formula	symmetry	case	method	remark	result
ScFeSi	Pnma	neutral Si vacancy, Si-rich	r²SCAN	-	unrelaxed formation energy 3.11 eV; change of net moment 1.4 μB
Y2Si3O3N4	P-421m	neutral N vacancy, N-rich	r²SCAN	-	unrelaxed formation energy 5.66 eV; change of net moment 1 μB
indium titanate	Pnma, orthorhombic	neutral oxygen-site vacancy, site 4c at 0.35 0.25 0.5, O-rich	r²SCAN	-	unrelaxed formation energy 5.00 eV; change of net moment 0.0 μB
SrAl$_2$O(BO$_3$)$_2$	R$\bar{3}$c, rhombohedral	neutral strontium-site vacancy, Sr-rich	r²SCAN	-	unrelaxed formation energy 12.13 eV; change of net moment 2 μB
Zr$_5$Sn$_3$P	P6$_3$/mcm, hexagonal	neutral tin-site vacancy, Sn-rich	r²SCAN	-	unrelaxed formation energy 3.97 eV; change of net moment 0.0 μB
Rh2O3(II)-type indium(III) oxide	-	neutral oxygen-site vacancy, site 4c at 0 0.96 0.25, O-rich	r²SCAN	-	unrelaxed formation energy 3.79 eV; change of net moment 0.0 μB
Cr$_4$As$_3$	Cm, monoclinic	neutral arsenic-site vacancy, site 2a at 0.64 0 0.48, As-rich	r²SCAN	-	unrelaxed formation energy 2.33 eV; change of net moment 0.6 μB
La2O2Te	I4/mmm	neutral O vacancy, O-rich	r²SCAN	-	unrelaxed formation energy 6.90 eV; change of net moment 0.0 μB
Hf$_5$Ge$_3$	P6$_3$/mcm, hexagonal	neutral hafnium-site vacancy, site 4d at 1/3 2/3 0, Hf-rich	r²SCAN	-	unrelaxed formation energy 2.22 eV
IrGa$_3$	P4$_2$/mnm, tetragonal	neutral iridium-site vacancy, Ir-rich	r²SCAN	Another defect let the crystal relax to a form that is 6 meV per atom lower, so the crystal is unstable at 0 K, and these numbers are for the undistorted form	unrelaxed formation energy 3.33 eV
Y3Pd4	R-3	neutral Y vacancy, Y-rich	r²SCAN	-	unrelaxed formation energy 3.55 eV; change of net moment 0.0 μB
Nb$_2$CS MAX phase	-	neutral carbon-site vacancy, C-rich	r²SCAN	-	unrelaxed formation energy 1.28 eV; change of net moment 0.0 μB
Ag2CdSnSe2S2	Fmm2	neutral Ag vacancy, Ag-rich	r2SCAN+rVV10	-	unrelaxed formation energy 0.96 eV
La$_4$NS$_3$Cl$_3$	P6$_3$mc, hexagonal	neutral nitrogen-site vacancy, N-rich	r²SCAN	-	unrelaxed formation energy 4.63 eV; change of net moment 1 μB
BaIrIn$_4$	Pmma, orthorhombic	neutral iridium-site vacancy, Ir-rich	r²SCAN	-	unrelaxed formation energy 1.53 eV; change of net moment 0.0 μB
ordered In$_{0.875}$Al$_{0.125}$Sb	F$\bar{4}$3m, cubic	neutral aluminum-site vacancy, Al-rich	r2SCAN+rVV10	-	unrelaxed formation energy 2.92 eV